{"formula": "hexagonal BaHOCl", "sg": "#186", "xc": "PBEsol+D3(BJ)", "remark": "doubtful: it includes the strain energy of another functional's geometry", "heat of formation [eV per atom]": -2.25, "expt.": "BaCl2Ba(OH)2 (phase not stated): formation enthalpy = -1824.4 kJ/mol (298 K)"}
{"formula": "tetragonal SrCa2Ti2O7", "sg": "#139", "xc": "r²SCAN", "heat of formation [eV per atom]": -3.39}